We ran r2SCAN with HSE06 band edges on a B-for-Ge substitution in cubic Ca₂Ge (growth conditions giving the lowest defect formation energy) and found that its defect formation enthalpy with the Fermi energy at midgap is 2.04 eV.
We ran r2SCAN+U on manganese zirconium tantalum oxide (MnZr₂TaO₈) (C2/m, #12) and found that its average frequency weighted by the Mn partial VDOS is 253 cm⁻¹, its average frequency weighted by the Zr partial VDOS is 212 cm⁻¹, its average frequency weighted by the Ta partial VDOS is 165 cm⁻¹ and its average frequency weighted by the O partial VDOS is 429 cm⁻¹.
We ran DFT (PBEsol) on sodium lithium platinum oxide (Na₂Li₂PtO₄) (C2/m, #12) and found that its conduction-band effective mass is 1.97 m_e.
We ran HSE12 on In2GaAl2Sb5 (R3m) (at 1 GPa) and found that its volume is 30.7 Å³/atom.
When electrons in InTiF5 (Immm) is calculated with HSE06 + SOC, the Seebeck coefficient at 300 K and a carrier concentration of 1e+18 cm⁻³ is -751 μV/K, the Seebeck coefficient at 300 K and a carrier concentration of 1e+19 cm⁻³ is -552 μV/K, the Seebeck coefficient at 300 K and a carrier concentration of 1e+20 cm⁻³ is -354 μV/K and the Seebeck coefficient at 300 K and a carrier concentration of 1e+21 cm⁻³ is -156 μV/K.
We ran DFT (r2SCAN) on silver copper rhodium fluoride (Ag₂CuRhF₆) (P2₁/c, #14) and found that its energy above the ground-state hull is 68 meV/atom, its cohesive energy of the solid is 3.50 eV/atom and its crystal density is 6.42 g/cm^3.
We ran PET-OMat-S (machine-learned potential) on cesium iridium selenide (CsIrSe₂) (R3m, #160) and found that its c44 is 22.58 GPa, its Hill-averaged Poisson ratio is 0.272, its longitudinal sound speed in the polycrystalline material is 3.477 km/s, its aggregate shear-wave velocity VS is 1.945 km/s and its Debye temperature from elastic constants is 217.0 K.
We ran HSE06 + SOC on holes in strontium aluminum arsenide (Sr₃AlAs₃) (Cmce, #64) and found that its Seebeck coefficient at 600 K and a carrier concentration of 1e+18 cm⁻³ is 632 μV/K, its Seebeck coefficient at 600 K and a carrier concentration of 1e+19 cm⁻³ is 434 μV/K, its Seebeck coefficient at 600 K and a carrier concentration of 1e+20 cm⁻³ is 245 μV/K and its Seebeck coefficient at 600 K and a carrier concentration of 1e+21 cm⁻³ is 93 μV/K.
We ran r2SCAN+rVV10 on C32H20Cl4F6N4NiS2 (P-1) and found that its energy above the ground-state hull is 405 meV/atom, its cohesive energy of the solid is 4.99 eV/atom and its crystal density is 1.70 g/cm^3.
When Y2Zr2O7 (C2/m) (at 300 K) is calculated with DFT (r2SCAN), the lattice heat conductivity is 4.4 W/m-K, the isotopically pure lattice thermal conductivity is 4.4 W/m-K, the phonon thermal conductivity for a grain size of 100 nm is 3.2 W/m-K, the lattice thermal diffusivity is 2.2 mm²/s, the isochoric heat capacity Cv is 2.00 MJ/(m³ K) and the Cv-weighted anharmonic phonon linewidth as % of frequency is 4.0.
When MgZn2O3 (Immm) is calculated with MACE-MPA-0 (machine-learned potential), the heat of formation is -1.90 eV/atom.
We ran r2SCAN+rVV10 on indium gallium aluminum antimonide (InGaAlSb₃) (Imm2, #44) and found that its vibrational Helmholtz energy A_vib at 50 K is 27 meV/atom, its vibrational Helmholtz energy A_vib at 100 K is 22 meV/atom, its vibrational Helmholtz energy A_vib at 200 K is -1 meV/atom, its vibrational Helmholtz energy A_vib at 298 K is -36 meV/atom, its vibrational Helmholtz energy A_vib at 600 K is -184 meV/atom and its vibrational Helmholtz energy A_vib at 1000 K is -440 meV/atom.
When BiCdSe₂I (C2/m, #12) is calculated with DFT (r2SCAN), the r²SCAN bandgap excluding SOC is 1.70 eV.
We ran r2SCAN shifted to the HSE06 gap on BaW2O6(TeO3) (Pnma) and found that its n∞ is 2.09, its high-frequency dielectric constant is 4.35, its refractive index at 589 nm is 2.15, its Δn(λ → ∞) is 0.116, its birefringence Δn at 589 nm is 0.130 and its Abbe number (νd) is 24.
We ran r2SCAN+rVV10 on a neutral Bi vacancy in rhombohedral Bi2Te3 (R-3m) (Bi-rich) and found that its defect formation energy without geometry optimisation is 2.65 eV.
We ran r2SCAN+rVV10 on ordered Sr₀.₅Ca₀.₅Te₂ (P4/nbm, #125) (at T = 300 K) and found that its lattice thermal conductivity κL in the a direction is 1.9 W/m-K, its b-axis lattice thermal conductivity is 1.9 W/m-K and its c-axis lattice thermal conductivity is 1.5 W/m-K.